Computed values

Task: estimate the HSE06 hybrid DFT result for monoclinic BiGa(BO₃)₂ [#5].
Answer: net magnetic moment 0.0 μB per atom

Q: What does r²SCAN+rVV10 give for Fe(OH)2 [P-3m1]?
A: The net magnetic moment is 0.0 μB per atom.

Task: estimate the r2SCAN meta-GGA result for NaTl-type LiIn.
Answer: net magnetic moment 0.0 μB per atom

Task: estimate the r²SCAN+rVV10 result for cubic lithium bismuthide.
Answer: net magnetic moment 0.0 μB per atom

Q: What does r²SCAN+rVV10 give for orthorhombic WO₂F₂ (tungsten difluoride dioxide) [#19]?
A: The net magnetic moment is 0.0 μB per atom.

Q: What does r2SCAN meta-GGA give for NaPtAs [P213]?
A: The net magnetic moment is 0.0 μB per atom.

Task: estimate the r²SCAN+rVV10 result for tetragonal Ba₃SnO₅ [#108].
Answer: net magnetic moment 0.0 μB per atom

Q: What does r2SCAN meta-GGA give for orthorhombic NaTiON [#59]?
A: The net magnetic moment is 0.0 μB per atom.

Task: estimate the r2SCAN meta-GGA result for YNi2Cu3 [P6/mmm].
Answer: net magnetic moment 0.0 μB per atom

Q: What does r²SCAN+rVV10 give for triclinic C₃PO₂ [#1]?
A: The net magnetic moment is 0.0 μB per atom.

Q: What does r²SCAN+U give for monoclinic NiTaO₄ [#14] (remark: the magnetic order is undecided)?
A: The net magnetic moment is 0.0 μB per atom.

Q: What does DFT (PBE) give for γ''-NbNi₃?
A: The net magnetic moment is 0.0 μB per atom.

Q: What does r²SCAN+D4 give for trigonal ordered Ta₀.₅Nb₀.₅SeCl [#156]?
A: The net magnetic moment is 0.0 μB per atom.

Q: What does r2SCAN meta-GGA give for Sr6PdPt [R-3]?
A: The net magnetic moment is 0.0 μB per atom.

Task: estimate the DFT-LDA result for tetragonal ZnTh(BO₃)₂ [#118].
Answer: net magnetic moment 0.0 μB per atom

Task: estimate the HSE06+D3 result for monoclinic ordered Ta₀.₅Nb₀.₅O₂Br [#8].
Answer: net magnetic moment 0.0 μB per atom

Q: What does r²SCAN+U give for triclinic Li₃Fe₂Si₂O₈ [#1]?
A: The net magnetic moment is 0.0 μB per atom.

Q: What does rev-vdW-DF2 give for rhombohedral NH₃OF₄ [#146]?
A: The net magnetic moment is 0.0 μB per atom.

Task: estimate the DFT (PBEsol) result for a (111)-oriented surface of bcc iron [#229] (4.1 Å film).
Answer: net magnetic moment 2.7 μB per atom

Task: estimate the r2SCAN meta-GGA result for cubic NiFe₂S₄ [#227].
Answer: net magnetic moment 0.0 μB per atom

Q: What does r2SCAN meta-GGA give for tetragonal La₂NiN₂ [#139]?
A: The net magnetic moment is 0.0 μB per atom.

Q: What does r2SCAN meta-GGA give for tetragonal TmAu₂ [#139] (remark: 4f moments left out)?
A: The net magnetic moment is 0.0 μB per atom.

Q: What does r²SCAN+U give for CoMn3O8 [Pm]?
A: The net magnetic moment is 0.0 μB per atom.

Q: What does HSEsol give for orthorhombic Cs₂AgCuBr₆ [#65]?
A: The net magnetic moment is 0.0 μB per atom.